First-principles data

With r2SCAN+rVV10, we obtain for SrCuBi2 [I4/mmm] a hyperbolic bandwidth of 0.48 eV and an average interband ε₂ between 800 and 2500 nm of 20.

Calculations on RbK2NaCl4 [P2/m] with GW (G0W0@r2SCAN) yield a calculated VBM–CBM gap of 8.04 eV.

Calculations on the (110) surface of LaTaN2O [Pmc21] (9.9 Å film) with rev-vdW-DF2 yield a surface electron affinity χ of 3.90 eV.

Calculations on the (100) surface of In2AlP3 [I-4m2] (ending in In2AlP3 over In2AlP3, from the bulk band edges) with r²SCAN yield a surface electron affinity χ of 3.74 eV.

With r²SCAN, we obtain for B₂Fe₅Sc₂V [P4/mbm] a net magnetization of 0.00 μ_B/atom.

Calculations on GeSc2Te4 [R-3m] (+1.5% biaxial strain in the (0001) plane, other dimensions held) with LDA yield a frequency of the lowest Γ-point optical mode (negative values denote imaginary frequencies) of 43.89 cm^-1.

Calculations on NiRhTi₂ [P4/mmm] with r²SCAN yield a ν of 0.39, a density of 7.61 g/cm^3 and a B of 182 GPa.

With r²SCAN, we obtain for Hf3Rh2Pd [P4/mmm] a ρλ product along the least favorable axis of 14.6 ×10⁻¹⁶ Ω m².

Calculations on CaIr₃P₂ [C2/m] with r²SCAN yield a Fermi-level DOS including spin-orbit effects of 0.32 per eV per atom and a cohesive energy E_c including the spin-orbit interaction of 5.46 eV atom⁻¹.

With r²SCAN, we obtain for Nb3Au2 [I4/mmm] a shear modulus μ of 60.9 GPa, a tensile modulus of 165 GPa, a ν of 0.35, a density of 12.6 g/cm^3, a B of 187 GPa and a universal elastic anisotropy (A_U) of 0.28.

Calculations on CuO₂Rb [Cmcm] (at 600 K) with r²SCAN yield a lattice component of thermal conductivity (κ_l) of 2.6 W m⁻¹ K⁻¹, an isotopically pure lattice thermal conductivity of 2.6 W m⁻¹ K⁻¹, a κ_ph with boundary scattering for 100 nm grains of 2.4 W m⁻¹ K⁻¹, a phonon thermal diffusivity D_ph of 1.3 mm²/s, a C_V per unit volume of 2.00 MJ/(m³ K) and a heat-capacity-weighted anharmonic phonon linewidth as a percentage of frequency of 7.4.

With vdW-DF-C09, we obtain for ordered TiS₀.₅Se₀.₅Te [P3m1] (-3.6% biaxial strain in the (0001) plane) a density of states within about 0.2 eV of the Fermi energy of 0.488 states/eV per atom, an E_strained − E_unstrained of 23.65 meV per atom and an average in-plane stress (tensile positive) of -4.830 GPa.